Simulation summary

Formula; Symmetry; Case; Theory; Remark; Result
orthorhombic Ba2Rh4Ga2AsP; Amm2, orthorhombic; -; PBEsol+DMFT; -; Sommerfeld constant 6.84 mJ/(mol K²)
orthorhombic Hf5Rh2In4; Pbam, orthorhombic; -; DFT-r2SCAN; -; "distance to the convex hull 0.0 meV/atom; cohesive energy per atom 5.31 eV atom⁻¹; electronic DOS g(E_F) 0.24 per eV per atom; unrenormalized Sommerfeld coefficient γ_0 6.2 mJ/(mol K²); ρ 11.72 g/cm³; ΔH_f (incl. SOC) -0.558 eV atom⁻¹"
PuCl2; P-3m1; -; r2SCAN+rVV10; -; "distance to the convex hull 110 meV/atom; cohesive energy per atom 4.34 eV atom⁻¹; electronic DOS g(E_F) 0.30 per eV per atom; unrenormalized Sommerfeld coefficient γ_0 2.10 mJ/(mol K²); ρ 6.63 g/cm³; ΔH_f (incl. SOC) -2.176 eV atom⁻¹"
Cr2PaSe6; C2/m; -; r2SCAN+rVV10; -; "distance to the convex hull 87 meV/atom; cohesive energy per atom 4.38 eV atom⁻¹; electronic DOS g(E_F) 0.33 per eV per atom; unrenormalized Sommerfeld coefficient γ_0 7.11 mJ/(mol K²); ρ 6.17 g/cm³; ΔH_f (incl. SOC) -0.990 eV atom⁻¹"
hexagonal Zr6CoIn2; P-62m, hexagonal; -; DFT-r2SCAN; -; "distance to the convex hull 23 meV/atom; cohesive energy per atom 5.15 eV atom⁻¹; electronic DOS g(E_F) 0.84 per eV per atom; unrenormalized Sommerfeld coefficient γ_0 17.91 mJ/(mol K²); ρ 7.15 g/cm³"
orthorhombic La2NiScS5; Cmc21, orthorhombic; -; DFT-r2SCAN; -; "distance to the convex hull 41 meV/atom; cohesive energy per atom 5.53 eV atom⁻¹; electronic DOS g(E_F) 0.12 per eV per atom; unrenormalized Sommerfeld coefficient γ_0 2.52 mJ/(mol K²); ρ 4.78 g/cm³"
trigonal Ca10(AsO4)6Se; P-3, trigonal; -; DFT-r2SCAN; -; "Cv (T = 50 K) 148 J/(mol K); Cv (T = 100 K) 373 J/(mol K); Cv (T = 200 K) 640 J/(mol K); Cv (T = 298 K) 779 J/(mol K); Cv (T = 600 K) 939 J/(mol K); Cv (T = 1000 K) 988 J/(mol K)"
monoclinic PdGeSe4; P2/m, monoclinic; -; PBEsol+DMFT; -; Sommerfeld constant 3.750 mJ/(mol K²)
amorphous B72Si20C8 (2.234 g/cc); -; -; r2SCAN+rVV10; a learned potential made the glass; "vibrational entropy S_vib at 300 K 1.25 k_B per atom; zero-point energy per atom 104 meV/atom"
monoclinic Co3IrSe8; C2/m, monoclinic; -; r2SCAN+rVV10; -; "distance to the convex hull 75 meV/atom; cohesive energy per atom 3.98 eV atom⁻¹; electronic DOS g(E_F) 0.65 per eV per atom; unrenormalized Sommerfeld coefficient γ_0 18.4 mJ/(mol K²); ρ 7.57 g/cm³; ΔH_f (incl. SOC) -0.305 eV atom⁻¹"
orthorhombic FeAlSi; Fdd2, orthorhombic; -; r2SCAN, harmonic; -; "high-to-low edge ratio of the lowest-lying vibrational band gap at the r2SCAN level (1 if no gap opens) 1; r2SCAN zero-point vibrational energy 52.2 meV/atom; DFT (r2SCAN) vibrational entropy at T = 298 K 63.9 J/(mol K)"
orthorhombic Al2Mo3O12; Pbcn, orthorhombic; -; r2SCAN, harmonic, at constant volume; -; harmonic vibrational heat capacity at 298 K calculated with r2SCAN 298 J/(mol K)
ScFeCo2C; P4/mmm; -; DFT-r2SCAN; -; "distance to the convex hull 224 meV/atom; cohesive energy per atom 5.27 eV atom⁻¹; electronic DOS g(E_F) 0.37 per eV per atom; unrenormalized Sommerfeld coefficient γ_0 4.40 mJ/(mol K²); ρ 6.80 g/cm³"
orthorhombic Nb2P; Pnma, orthorhombic; -; DFT-r2SCAN; -; "distance to the convex hull 56 meV/atom; cohesive energy per atom 6.29 eV atom⁻¹; electronic DOS g(E_F) 0.52 per eV per atom; unrenormalized Sommerfeld coefficient γ_0 3.63 mJ/(mol K²); ρ 7.57 g/cm³"
ScZr3Sn; P-1; -; DFT-r2SCAN; -; "distance to the convex hull 104 meV/atom; cohesive energy per atom 5.14 eV atom⁻¹; electronic DOS g(E_F) 0.74 per eV per atom; unrenormalized Sommerfeld coefficient γ_0 8.65 mJ/(mol K²); ρ 6.34 g/cm³; ΔH_f (incl. SOC) -0.273 eV atom⁻¹"
monoclinic NpAsTe; P21/m, monoclinic; -; r2SCAN+rVV10; -; "distance to the convex hull 0.0 meV/atom; cohesive energy per atom 4.63 eV atom⁻¹; electronic DOS g(E_F) 0.26 per eV per atom; unrenormalized Sommerfeld coefficient γ_0 1.86 mJ/(mol K²); ρ 9.34 g/cm³; ΔH_f (incl. SOC) -1.088 eV atom⁻¹"
Ti2AgAu; Pmma; -; DFT-r2SCAN; -; "distance to the convex hull 48 meV/atom; cohesive energy per atom 4.18 eV atom⁻¹; electronic DOS g(E_F) 0.52 per eV per atom; unrenormalized Sommerfeld coefficient γ_0 4.88 mJ/(mol K²); ρ 9.90 g/cm³; ΔH_f (incl. SOC) -0.283 eV atom⁻¹"
cubic Cd3BeSe4; P-43m, cubic; -; r2SCAN+rVV10; -; "50 K vibrational entropy 52.0 J/(mol K); 100 K vibrational entropy 122.4 J/(mol K); 200 K vibrational entropy 228.8 J/(mol K); 298 K vibrational entropy 300.8 J/(mol K); 600 K vibrational entropy 435.2 J/(mol K); 1000 K vibrational entropy 536.0 J/(mol K)"
triclinic Ca2CrP3; P-1, triclinic; -2% biaxial strain in the (001) plane; PBEsol+DMFT; -; Sommerfeld constant 8.064 mJ/(mol K²)
trigonal Ba6PtN; P-31m, trigonal; -; r2SCAN+rVV10; -; "distance to the convex hull 76 meV/atom; cohesive energy per atom 3.47 eV atom⁻¹; electronic DOS g(E_F) 0.59 per eV per atom; unrenormalized Sommerfeld coefficient γ_0 11.04 mJ/(mol K²); ρ 4.35 g/cm³; ΔH_f (incl. SOC) -0.413 eV atom⁻¹"
cubic RhPS; P213, cubic; -; DFT-r2SCAN; -; "frequency of the lowest Γ-point optical mode (negative values denote imaginary frequencies) 167.9 cm^-1; average linear CTE at 300 K 6.082 ppm/°C; Grüneisen parameter at 300 K 1.394; molar heat capacity at constant pressure and 300 K 62.40 J/(mol K); entropy at 298.15 K 57.96 J/(mol K)"
NiAl3 crystal; -; -; DFT-r2SCAN; -; "ΔV/V on formation from the elements -1.68 %; ΔH_f -159.6 kJ/mol; signed distance to the convex hull of competing phases (negative if stable) -4.8 kJ/mol"
tetragonal Zr2Ru3In; P4/mmm, tetragonal; -; DFT-r2SCAN; -; "distance to the convex hull 31 meV/atom; cohesive energy per atom 5.99 eV atom⁻¹; electronic DOS g(E_F) 0.39 per eV per atom; unrenormalized Sommerfeld coefficient γ_0 5.46 mJ/(mol K²); ρ 9.77 g/cm³"
orthorhombic AlInN2; Pmn21, orthorhombic; -; PET-OMAD-S (machine-learned potential); -; "frequency of the lowest Γ-point optical mode (negative values denote imaginary frequencies) 101.7 cm^-1; average linear CTE at 300 K 3.323 ppm/°C; Grüneisen parameter at 300 K 0.689; molar heat capacity at constant pressure and 300 K 71.00 J/(mol K); entropy at 298.15 K 66.84 J/(mol K)"
orthorhombic Sc2HfAl3; Imma, orthorhombic; -; DFT-r2SCAN; -; "distance to the convex hull 46 meV/atom; cohesive energy per atom 4.63 eV atom⁻¹; electronic DOS g(E_F) 0.66 per eV per atom; unrenormalized Sommerfeld coefficient γ_0 9.30 mJ/(mol K²); ρ 5.08 g/cm³; ΔH_f (incl. SOC) -0.431 eV atom⁻¹"
tetragonal LaCoIn5; P4/mmm, tetragonal; -; DFT-r2SCAN; -; "Cv (T = 50 K) 84.7 J/(mol K); Cv (T = 100 K) 140.0 J/(mol K); Cv (T = 200 K) 164.5 J/(mol K); Cv (T = 298 K) 170.1 J/(mol K); Cv (T = 600 K) 173.6 J/(mol K); Cv (T = 1000 K) 174.3 J/(mol K)"
monoclinic Ba2YS3; C2/m, monoclinic; -; r2SCAN+rVV10; -; "50 K vibrational entropy 24.0 J/(mol K); 100 K vibrational entropy 73.8 J/(mol K); 200 K vibrational entropy 154.8 J/(mol K); 298 K vibrational entropy 210.0 J/(mol K); 600 K vibrational entropy 311.4 J/(mol K); 1000 K vibrational entropy 387.0 J/(mol K)"
orthorhombic Mg2CuGa; Cmcm, orthorhombic; -; DFT-r2SCAN; -; "distance to the convex hull 54 meV/atom; cohesive energy per atom 2.68 eV atom⁻¹; electronic DOS g(E_F) 0.31 per eV per atom; unrenormalized Sommerfeld coefficient γ_0 2.88 mJ/(mol K²); ρ 4.39 g/cm³"
AgTiS2; P63/mmc; -; DFT-r2SCAN; -; "distance to the convex hull 68 meV/atom; cohesive energy per atom 4.42 eV atom⁻¹; electronic DOS g(E_F) 0.42 per eV per atom; unrenormalized Sommerfeld coefficient γ_0 3.92 mJ/(mol K²); ρ 4.74 g/cm³"
orthorhombic ZrRu2O6; Pmn21, orthorhombic; -; PET-OMat, harmonic, on a structure that the potential relaxed and DFT didn't; -; "upper-to-lower edge frequency ratio of the lowest phonon band gap (machine-learning potential, 1 if no gap) 1; ZPE (MLIP) 70.7 meV/atom; vibrational contribution to the entropy at T = 298 K (ML potential) 150.3 J/(mol K)"
orthorhombic Ba3SrPd; Pmn21, orthorhombic; -; r2SCAN+rVV10; -; "distance to the convex hull 10 meV/atom; cohesive energy per atom 2.88 eV atom⁻¹; electronic DOS g(E_F) 0.49 per eV per atom; unrenormalized Sommerfeld coefficient γ_0 5.80 mJ/(mol K²); ρ 3.94 g/cm³"
monoclinic TiVS4; P2/m, monoclinic; on the lattice of HfVS4; PBEsol+DMFT; -; Sommerfeld constant 30.108 mJ/(mol K²)